DFT-PBE gives Pa2Mo3Al [P63/mmc] a volume of the unit cell of 230.6 Å³ and a number of atoms in the cell of 12. DFT-PBEsol gives Pt5Tl [Cmmm] a volume of the conventional unit cell (Z = 2) of 191.6 Å³. DFT-PBEsol gives InGaAl10N10As2 [P1] a cell volume V (24 atoms) of 300.8 Å³ and a volume per atom of 12.53 Å³. MACE-MPA-0 (machine-learned potential) gives Cs5RbAu2Ge8 [Pm] a volume of the conventional unit cell (16 atoms) of 596.6 Å³. PET-OMat-S (machine-learned potential) predicts that BeCu2SnS4 [I-42m] has a cell volume of 298.7 Å³ and a number of atoms in the cell of 16. PET-MAD-S 1.6 (machine-learned potential) gives tetragonal silicon disulfide [I-42d] a conventional cell volume (Z = 4) of 268.3 Å³. DFT-r2SCAN predicts that La2InGa2 [Cmmm] has a volume of the conventional unit cell of 265.3 Å³, a number of formula units Z of 2 and a volume per atom of 26.53 Å³. EAM (force field) gives WCo3 [P-6m2] a volume of the conventional unit cell (4 atoms) of 51.41 Å³.